Within r²SCAN, ZrSnO4 in I-4m2 is found to have a conduction-band density-of-states effective mass of 0.50 m0, an electron effective density of states (Nc) at 300 K of 8.8e+18 cm⁻³, a gap to the next-higher conduction band of 0.88 eV, a hole effective mass of 4.5 m0, a hole DOS mass m_dh of 5.3 m0 and an effective density of states in the valence band at 300 K of 3.1e+20 cm⁻³.